* La2Ni4GaSb3 (#115): r²SCAN Im ε_inter at ħω = 0.5 eV 45, Im ε_inter at ħω = 0.75 eV 30, Im ε_inter at ħω = 1 eV 19, Im ε_inter at ħω = 1.25 eV 17, Im ε_inter at ħω = 1.5 eV 15, Im ε_inter at ħω = 2 eV 15
* CsNa2SbSe4 (#121): LDA calculated widest band gap in the vicinity of the Fermi level 1.552 eV, calculated occupied-unoccupied gap 1.552 eV
* silicon, defect pair of a Co interstitial and a substitutional B impurity (Co_i–B_Si): HSE06 pairing energy (positive if bound) for Fermi level at the valence band maximum 0.45 eV, pairing energy (positive if bound) for Fermi level in the middle of the gap 0.45 eV, pairing energy (positive if bound) for Fermi level at the conduction band minimum 0.40 eV, pairing energy (positive if bound) for neutral pair from neutral constituents 1.54 eV
* Ge4SF6 (R3): r2SCAN+D3(BJ) lowest zone-center optical phonon frequency (negative if imaginary) 64.47 cm^-1
* Rb2MgGeTe4 (#121): GGA-PBEsol effective mass of electrons 0.36 m_0
* NaHgCl3 (Pnma): r2SCAN+rVV10 shifted to the HSE06 gap n(0) 1.80, ε∞ 3.25, refractive index at 589 nm 1.84, optical birefringence (λ → ∞) 0.159, birefringence at 589 nm 0.175, Vd 27
* Ba2LaBiO6 (#12), Mn-on-Bi substitution (MnBi): r2SCAN with HSE06 band edges (remark: further charges may be stable) transition level ε(+3/+2) measured from the VBM 0.48 eV, transition level ε(+3/+2) measured down from the CBM 3.02 eV, transition level ε(0/-1) measured from the VBM 1.23 eV, transition level ε(0/-1) measured down from the CBM 2.26 eV, transition level ε(-1/-4) measured from the VBM 3.12 eV
* GaAlPSb (P3m1), +3.38% shear strain between [0001] and [11-20]: PET-MAD-S 1.6 (machine-learned potential) strain energy Es 2.435 meV per atom, shearing stress (τ) 0.967 GPa
* K3Sr2PtO6 (C2/m): r²SCAN E_above_hull 29 meV per atom, cohesive energy of the solid 4.19 eV atom⁻¹, theoretical density 4.99 g/cm^3, formation energy E_f calculated with spin–orbit coupling (SOC) -1.804 eV atom⁻¹
* YZn3Mn4O12 (Im-3): r2SCAN+U bare intraband plasma frequency ħω_p 2.31 eV, opaque-surface solar absorptance α_sol 75 %, luminous transmittance T_lum for a 10 nm thin film 59 %, interband ε2 averaged over 800–2500 nm 2.4
* film of orthorhombic antimony selenide (101) on cubic ceria(110): r2SCAN+rVV10 work of separation (WoS) 0.326 J m-2, shortest interatomic distance across the interface 2.94 Å, interface dipole potential step ΔV 0.316 eV
* AgCd3PS6 (#9): r2SCAN shifted to the HSE06 gap index of refraction along b at a wavelength of 589 nm 2.45, n (λ = 589 nm, E at 4° to c) 2.45, 589 nm index of refraction with vibration direction approximately normal to (100) 2.46
* VNi2Al (P4/mmm): HSE06 (remark: without LO-TO splitting) highest Γ-point phonon frequency 336 cm^-1
* ordered W0.5Mo0.5S2 (#164), Re-on-Mo substitution (ReMo): r2SCAN+rVV10 with HSE06 band edges transition level ε(+1/0) measured from the VBM 0.89 eV, transition level ε(+1/0) measured down from the CBM 0.45 eV, transition level ε(0/-1) measured from the VBM 1.33 eV, transition level ε(0/-1) measured down from the CBM 0.01 eV
* MgNi3Sc4 (#229): LDA enthalpy of formation -0.30 eV atom⁻¹
* Li5VO5 (C2/m), on the lattice of Li5NbO5: vdW-DF-cx calculated band gap 1.46 eV
* CsCu2Se2 (#139): r²SCAN lightness in the CIE L*a*b* color space 53, CIE a* -8, b* 16, C* 18
* MnFePt2Ni4 (#115), (1+1) SL: OFR2 magnetic moment per atom 1.25 Bohr magnetons per atom
* NbAuLi (#67), keeping the NbAuAg lattice: LDA density of states within about 0.2 eV of the Fermi energy 0.481 states/eV per atom
* indium(I) oxide, free-standing 2D crystal, bilayer, parallel stacking, In above subsurface In: rev-vdW-DF2 (remark: doubtful) adhesion energy between the two layers 0.309 J m-2
* LiTaN2 (R-3m): GGA-PBEsol lowest zone-center optical phonon frequency (negative if imaginary) 128.4 cm^-1, average high-frequency dielectric constant 9.827, static refractive index n(0) averaged over directions 3.135
* Ag2RhIn (#123): r²SCAN lightness in the CIE L*a*b* color space 75, CIE a* 1, b* 0.00, C* 1
* Fe11Co5 (#123): r²SCAN ⟨V_Bader⟩(Fe) 11.2 Å^3, ⟨V_Bader⟩(Co) 11.9 Å^3
* MgZnGaAl2 (I4mm): PET-OMAD-S (machine-learned potential) (remark: without LO-TO splitting) highest Γ-point phonon frequency 309 cm^-1